DFT results

Crystal & Symmetry & Theory & Result \\
\hline
beta-silicon nitride & - & r2SCAN meta-GGA & cell volume (Z = 2) 145.5 Å³ \\
TiReS3Se & P3m1 & optB88-vdW & conventional cell volume 115.5 Å³; number of formula units Z 1 \\